DFT results

Task: estimate the r2SCAN+D3(BJ) result for GaScN2 [No. 164].
Answer: volume of the conventional unit cell 97.07 Å³ and number of formula units Z 2